Task: estimate the PET-OMAD-S (machine-learned potential) result for Hg5Se3Te2 in C2/m (remark: without LO-TO splitting).
Answer: highest optical phonon frequency at Γ 137 cm^-1

Task: estimate the r2SCAN result for Zn₂BaGe₂ in P4/nmm.
Answer: volume 21.6 Å^3/atom

Task: estimate the HSE06 result for Fe₃Zn₂MgO₈ in R3̄m.
Answer: calculated band gap 0.00 eV

Task: estimate the SevenNet-l3i5 (machine-learned potential) result for MgBeGe2P3Sb in P1.
Answer: bulk modulus B 60 GPa

Q: What does r2SCAN give for Be₂Ni₃Y in P6/mmm?
A: The volume is 12.2 Å^3/atom.

Task: estimate the r2SCAN result for BiCaF₆ in R3̄.
Answer: crystallographic density Dx 4.26 g/cc, energy above the convex hull of competing phases 91 meV per atom and E_coh per atom 4.12 eV/atom

Task: estimate the HSE06 result for P on Si's site next to Si on N's site in β-Si3N4 in P63/m (remark: P_Si–Si_N(+2) can rearrange into a lower defect; the host may rearrange around P_Si–Si_N(+2); P_Si–Si_N can rearrange into a lower defect).
Answer: net magnetic moment of the defect with charge +2 0 μB

Task: estimate the r2SCAN result for ScPtGa4 in Cmcm.
Answer: unscreened intraband plasma energy 4.48 eV, lowest principal unscreened plasma frequency 3.56 eV, lowest plasmon energy 14.96 eV, solar-weighted absorptance of an optically thick sample 37 %, visible light transmittance of a 10 nm film 15 % and width of the hyperbolic frequency range 0.00 eV